Calculated properties

When NdCr$_{19}$O$_{48}$ [R3, no. 146] (temperature: 150) is calculated with Boltzmann equation in r²SCAN+U (remark: without scattering by spins), the mean lattice thermal conductivity at 150 K by the Boltzmann equation in r2SCAN+U is 1.23 W/(m K), the lattice thermal conductivity in its worst direction at 150 K by the Boltzmann equation in r2SCAN+U is 1.03 W/(m K) and the ratio of the best direction's lattice thermal conductivity to the worst's at 150 K by the Boltzmann equation in r2SCAN+U is 1.30.